Calculated properties

At the GGA-PBEsol level, In4GaAs4Sb (I-4m2) (+0.75% biaxial strain in the (001) plane) shows a lowest optical phonon frequency at Γ (imaginary shown as negative) of 34.38 cm⁻¹.